Task: estimate the PET-OMAD-S (machine-learned potential) result for ordered Ga$_{0.25}$Sc$_{0.75}$N (space group Cmmm, #65).
Answer: cell volume V 171.9 Å³ and number of atoms in the cell 16

Q: What does r2SCAN meta-GGA give for Ga$_{2}$MgPd$_{4}$Y (space group P4/mmm, #123)?
A: The cell volume V is 131.2 Å³, the number of formula units Z is 1 and the volume per atom is 16.40 Å³.

Task: estimate the r2SCAN meta-GGA result for ordered Ba$_{0.5}$Ca$_{0.5}$Te (space group R-3m, #166).
Answer: cell volume V (hexagonal axes, 12 atoms) 456.4 Å³

Q: What does PET-OMAD-S (machine-learned potential) give for GaInSrZn$_{2}$ (space group Imm2, #44)?
A: The cell volume V (10 atoms) is 212.1 Å³.

Task: estimate the DFT (PBE) result for Co$_{6}$Ga$_{2}$Lu$_{3}$ (space group Im-3m, #229).
Answer: cell volume V (44 atoms) 675.8 Å³ and volume per atom 15.36 Å³

Task: estimate the HSE06 hybrid DFT result for AgCl$_{2}$ (space group P4$_{2}$/m, #84).
Answer: cell volume V (12 atoms) 387.1 Å³

Task: estimate the r2SCAN meta-GGA result for Au$_{3}$Ca$_{2}$Sr (space group P4/mmm, #123).
Answer: cell volume V 148.2 Å³ and number of atoms in the cell 6

Task: estimate the PET-OMat-S (machine-learned potential) result for AlGa$_{6}$N$_{7}$ (space group I-4m2, #119).
Answer: cell volume V 324.6 Å³, number of formula units Z 2 and volume per atom 11.59 Å³

Task: estimate the r2SCAN meta-GGA result for AgHf$_{2}$Pd (space group P4/mmm, #123).
Answer: cell volume V 74.82 Å³, number of atoms in the cell 4 and volume per atom 18.70 Å³

Task: estimate the DFT (PBE) result for C$_{6}$HfN$_{2}$Zr$_{7}$ (space group C2/m, #12).
Answer: cell volume V 410.2 Å³ and number of atoms in the cell 32

Task: estimate the SevenNet-0+D3(BJ) (machine-learned potential) result for spinel Mg$_{2}$O$_{4}$Si.
Answer: cell volume V (56 atoms) 529.2 Å³

Q: What does HSE06 hybrid DFT give for Al$_{2}$Cu$_{2}$S$_{3}$Se (space group C2, #5)?
A: The cell volume V (16 atoms) is 311.0 Å³ and the volume per atom is 19.44 Å³.